DFT results

Zr$_2$CN (R$\bar{3}$m)
functional: r2SCAN
minimum Zr–C interatomic distance: 2.32 Å
minimum Zr–N interatomic distance: 2.33 Å

MnMg$_3$Rb$_4$F$_{12}$ (Im$\bar{3}$m)
functional: r²SCAN+U
minimum Mg–F interatomic distance: 1.98 Å
minimum Mn–F interatomic distance: 2.12 Å
minimum Rb–F interatomic distance: 2.90 Å

CsK$_{2}$ZnF$_{6}$ (P2$_{1}$/c)
functional: r2SCAN
minimum Zn–F interatomic distance: 1.91 Å
minimum K–F interatomic distance: 2.58 Å
minimum Cs–F interatomic distance: 2.78 Å

KAl$_2$(PO$_4$)$_2$F·4H$_2$O (Pba2)
functional: r²SCAN+rVV10
minimum H–O interatomic distance: 0.98 Å
minimum P–O interatomic distance: 1.53 Å
minimum Al–O interatomic distance: 1.80 Å
minimum Al–F interatomic distance: 1.85 Å
minimum K–O interatomic distance: 2.80 Å

GaIrMg$_2$ (P6$_3$/mmc)
functional: r2SCAN
minimum Ir–Ga interatomic distance: 2.50 Å
minimum Mg–Ir interatomic distance: 2.84 Å

Fe4Zn (I4/m)
functional: r2SCAN
nearest-neighbour spacing d(Fe–Fe): 2.48 Å
minimum Fe–Zn interatomic distance: 2.54 Å

C11H12N4O3S (P-1)
functional: r²SCAN+rVV10
minimum H–O interatomic distance: 0.98 Å
minimum H–N interatomic distance: 1.02 Å
minimum C–H interatomic distance: 1.08 Å
minimum C–O interatomic distance: 1.24 Å
minimum C–N interatomic distance: 1.31 Å
nearest-neighbour spacing d(C–C): 1.39 Å

Ir$_2$LaB$_2$N (I4/mmm)
functional: r2SCAN
minimum B–N interatomic distance: 1.48 Å
minimum Ir–B interatomic distance: 2.21 Å
minimum La–N interatomic distance: 2.76 Å

InAu$_6$SrSb$_2$ (Cmcm)
functional: r2SCAN
minimum Au–Sb interatomic distance: 2.66 Å
nearest-neighbour spacing d(Au–Au): 2.73 Å
minimum Au–In interatomic distance: 2.78 Å
minimum Sr–Au interatomic distance: 3.30 Å

La7Co3 (P63mc)
functional: r2SCAN
minimum La–Co interatomic distance: 2.74 Å

Na3AgBr4 (Pm-3m)
functional: r²SCAN+rVV10
minimum Ag–Br interatomic distance: 2.92 Å
minimum Na–Br interatomic distance: 2.92 Å

Ba3MnPaS6 (R-3c)
functional: r²SCAN+rVV10
minimum Mn–S interatomic distance: 2.59 Å
minimum Pa–S interatomic distance: 2.74 Å
minimum Ba–S interatomic distance: 3.15 Å

La5PSe4 (I4/mmm)
functional: r²SCAN+rVV10
minimum La–P interatomic distance: 2.93 Å
minimum La–Se interatomic distance: 3.04 Å

FeMn$_5$Ge$_3$ (P6$_3$/mcm)
functional: r2SCAN
minimum Mn–Ge interatomic distance: 2.46 Å
minimum Mn–Fe interatomic distance: 2.58 Å
nearest-neighbour spacing d(Mn–Mn): 2.64 Å

Cr$_2$AcNaO$_8$ (I$\bar{4}$m2)
functional: r2SCAN
minimum Cr–O interatomic distance: 1.64 Å
minimum Ac–O interatomic distance: 2.52 Å
minimum Na–O interatomic distance: 2.53 Å

GeV4S8 (F-43m)
functional: r2SCAN
minimum Ge–S interatomic distance: 2.27 Å
minimum V–S interatomic distance: 2.30 Å